First-principles data

C₁₇H₁₄O₆S (P1̄, triclinic); r2SCAN+rVV10; energy spacing of the two uppermost valence bands 0.00 eV
potassium thioantimonate (I4̄3m, cubic); r2SCAN+rVV10; energy spacing of the two uppermost valence bands 0.00 eV